Simulation summary

With r²SCAN, we obtain for Ni3PdSi4 (P21/m, no. 11) an αa (300 K) of 16.0 ppm/°C, an αb (300 K) of -7.1 ppm/°C and a coefficient of thermal expansion (CTE) in the c direction at 300 K of 20.0 ppm/°C.